Calculated properties

r2SCAN+rVV10 run on ordered NbTe1.5Se0.5 in P-6m2 finished: NN Nb–Se separation = 2.65 Å, NN Nb–Te separation = 2.80 Å
r2SCAN run on Hf3NRu in Cmcm finished: ΔHf = -1.10 eV per atom
HSE06 run on As2O8PbTh in C2/m finished: theoretical band gap Eg = 5.52 eV
r2SCAN+rVV10 run on AsSSe in C2/m finished: mean atoms-in-molecules (AIM) charge on As = 0.69 e, mean atoms-in-molecules (AIM) charge on Se = -0.41 e, mean atoms-in-molecules (AIM) charge on S = -0.28 e
r2SCAN+rVV10 run on BaInSb in Pnma finished: ΔHf = -0.92 eV per atom
r2SCAN run on Ga3MnRh2Ti3 in P-62m finished: electron occupation of the 4s subshell per gallium atom = 1.1, centroid of the occupied Ga 4s PDOS (EF = 0) = -7.40 eV, electron occupation of the 4p subshell per gallium atom = 2.4, centroid of the occupied Ga 4p PDOS (EF = 0) = -3.41 eV
r2SCAN run on PdAu8Sn2 in Immm finished: average imaginary part of the interband relative permittivity (800–2500 nm) = 52
r2SCAN+rVV10 with HSE06 band edges run on SnO(001) (P4/nmm)/YTaO4(001) (P2/c) finished: hole barrier from SnO into YTaO4 = 3.75 eV, electron barrier from YTaO4 into SnO = -1.64 eV
r2SCAN run on Y2Cu4Ga3Sn in P-4m2 finished: free-carrier plasma energy without interband screening = 5.52 eV, minimum unscreened ħω_p over polarizations = 4.81 eV, lowest bulk plasmon energy = 13.89 eV, Q_LSP (−ε′/ε″) at 633 nm = 0.43, total solar absorptance of an opaque surface = 37 %, visible transmittance T_vis at a film thickness of 10 nm = 31 %
r2SCAN run on Lu8Te in P-62m finished: free-carrier plasma energy without interband screening = 2.71 eV, minimum unscreened ħω_p over polarizations = 1.72 eV, lowest bulk plasmon energy = 14.11 eV, total solar absorptance of an opaque surface = 49 %, visible transmittance T_vis at a film thickness of 10 nm = 24 %, hyperbolic window width = 0.00 eV
r2SCAN + SOC run on Co10CrGe5Ti4 in R-3m finished: magnetic anisotropy field HK = 0.12 T, κ (magnetic hardness) = 0.33, theoretical (BH)_max = 45 kJ/m³, magnetic polarization J (spin only) = 0.58 T
r2SCAN run on CrRh3Pt12 in P4/mmm finished: avg. Bader vol. (Cr) = 9.4 Å^3, avg. Bader vol. (Rh) = 13.4 Å^3, avg. Bader vol. (Pt) = 15.7 Å^3